Computed values

Within r2SCAN+rVV10, I41/amd YSi2(001) on I-42d AgGaTe2(103) (remark: this method failed a lab check: work of separation) is found to have a work of separation W$_{sep}$ of 0.83 J/m2.

Within r²SCAN, ordered VW$_{0.5}$Mo$_{2.5}$ (I4/mmm) is found to have a ⟨q$_{Bader}$⟩(V) of 0.75 e, a ⟨q$_{Bader}$⟩(W) of -0.31 e and a ⟨q$_{Bader}$⟩(Mo) of -0.24 e.

ZnIn$_{2}$Se$_{2}$S$_{2}$ (P1) was studied in r2SCAN+rVV10, where its Zn 3d PDOS per atom integrated over occupied states equals 10, its VBM-referenced center of mass of the occupied Zn 3d partial DOS equals -6.23 eV, its In 5s PDOS per atom integrated over occupied states equals 1.0, its VBM-referenced center of mass of the occupied In 5s partial DOS equals -6.09 eV, its In 5p PDOS per atom integrated over occupied states equals 1.6 and its Se 4p PDOS per atom integrated over occupied states equals 4.7.

Within WC, Fe$_{14}$CoGa (Cmmm) is found to have a density of states N(E) averaged over approximately E$_{F}$ ± 0.4 eV of 0.949 states/eV per atom, a spin polarisation in the vicinity of the Fermi level of 5.37 % and a largest atomic spin magnetic moment of 2.191 Bohr magnetons.